Simulation summary

compound & space group & system & functional & remark & result \\
\hline
YP7 & P21/c & - & HSE06 + spin-orbit coupling & - & undoped Seebeck coefficient (600 K) -50 μV/K; undoped Seebeck coefficient (900 K) -113 μV/K \\
orthorhombic GeAsSe & Pnna & Va_{As} & r2SCAN+rVV10 with HSE06 band edges & - & transition level above valence band (-1/-2) 2.01 eV; transition level below conduction band (-1/-2) 0.25 eV; transition level above valence band (-2/-3) 2.11 eV; transition level below conduction band (-2/-3) 0.16 eV \\
monoclinic MnIn2Se2S2 & C2 & - & r2SCAN+rVV10 & - & highest phonon frequency 329 cm-1; highest longitudinal phonon frequency at gamma 326 cm-1; mean phonon frequency 169 cm-1; Debye temperature of the mean phonon frequency 323 K; widest phonon gap 41 cm-1; zero point energy 31.3 meV/atom \\
orthorhombic Mn-Pd-Au compound Mn5Pd6Au & Immm & - & r²SCAN & - & energy of formation -0.52 eV per atom \\
orthorhombic Eu-Pd-Ga compound EuPdGa3 & Cmcm & (1 0 1) surface plane, terminated by Ga over EuPdGa & r²SCAN & - & moment within spheres of topmost atoms (Eu) 6.86 μB \\
triclinic Sr2Co(SeO3)3 & P-1 & - & r2SCAN+U & - & hole mass (at 20° from b) 11 m_e; hole mass (at 14° from [011]) 25 m_e \\
monoclinic Zr2TiNi3PdAs4 & Pm & - & r²SCAN & - & electrons per atom (filled shells, Pd 4d) 9.2; band centre from the Fermi level (filled shells, Pd 4d) -3.82 eV; electrons per atom (filled shells, As 4s) 1.6; band centre from the Fermi level (filled shells, As 4s) -12.17 eV; electrons per atom (filled shells, As 4p) 3.8; band centre from the Fermi level (filled shells, As 4p) -4.33 eV \\
NaU2Hf4P7 & C2/m & interstitial He & r²SCAN & - & binding energy of one added He atom -1.84 eV; volume that one added He atom takes up 8.7 Å³; change of the cell's net moment with one He atom added 0.22 μB \\
Li2MgBr4 & Cmmm & electrons & HSE06 + spin-orbit coupling & - & Seebeck coefficient at 900 K (doping 1e+18 per cm³) -490 μV/K; Seebeck coefficient at 900 K (doping 1e+19 per cm³) -295 μV/K; Seebeck coefficient at 900 K (doping 1e+20 per cm³) -123 μV/K \\
triclinic Zn2InF8 (zinc indium fluoride) & P-1 & - & r2SCAN+rVV10 & - & bulk over shear modulus 2.37; longitudinal sound speed 3.76 km/s; transverse sound speed 1.96 km/s; mean sound speed 2.19 km/s; Debye temperature 280 K; minimum lattice thermal conductivity 0.79 W/(m K) \\
amorphous 41.3TiO2–32.8HfO2–20.1ZrO2–5.8Nb2O5 (mol%) & - & - & r2SCAN+rVV10 & a learned potential made the glass; this method failed its lab check; its conductivities tend to be low & Allen-Feldman thermal conductivity (600 K) 1.11 W/(m K) \\
monoclinic Tl3U2VS6 (thallium uranium vanadium sulfide) & C2/m & - & r²SCAN & - & volume 25.5 Å³ per atom \\
orthorhombic Gd3OsO7 (gadolinium osmium oxide) & Amm2 & - & r²SCAN & - & density 8.79 g/cm³ \\
TiAtCl2 & Amm2 & - & r2SCAN+U+rVV10 & - & volume 31.7 Å³ per atom \\
IrGe & Pnma & - & r²SCAN & - & thermal pressure at 300 K (a) 6.0 MPa/K; thermal pressure at 300 K (b) 4.1 MPa/K; thermal pressure at 300 K (c) 4.7 MPa/K \\
genthelvite (Zn4Be3Si3O12S) & - & - & r²SCAN & - & electron Frohlich coupling 1.62; electron polaron binding 121 meV; electron polaron mass 0.60 m_e; mean longitudinal polar phonon 73 meV \\